r2SCAN+rVV10 gives TlInS2 (C2/c) a unit-cell volume (64 atoms) of 1727 Å³.

GGA-PBEsol predicts that K2NiF4-type La2NiO4 (remark: not the ground state; doubtful) has a unit-cell volume (14 atoms) of 180.5 Å³.

r2SCAN meta-GGA predicts that Cs2LiSb (F-43m) has a unit-cell volume (16 atoms) of 626.8 Å³.

r2SCAN meta-GGA gives Sr3GaO2 (Pnma) a unit-cell volume (Z = 4) of 553.4 Å³ and a volume per atom of 23.06 Å³.